DFT results

r²SCAN run on Hf5CuSb3 (P63/mcm) finished: absorption of a small sphere in water (400 to 700 nm) = 14 μm²/μm³, absorption of a small sphere in water (700 to 1350 nm) = 5.5 μm²/μm³
r2SCAN+rVV10 run on Ba2NiPd (R3m) finished: absorption of a small sphere in water (400 to 700 nm) = 22 μm²/μm³, absorption of a small sphere in water (700 to 1350 nm) = 9.1 μm²/μm³
r2SCAN+rVV10 run on La3AlSe2 (Immm) finished: absorption of a small sphere in water (400 to 700 nm) = 26 μm²/μm³, absorption of a small sphere in water (700 to 1350 nm) = 9.1 μm²/μm³
r²SCAN run on HfTi4Ta3N8 (R-3m) finished: absorption of a small sphere in water (400 to 700 nm) = 45 μm²/μm³, absorption of a small sphere in water (700 to 1350 nm) = 0.93 μm²/μm³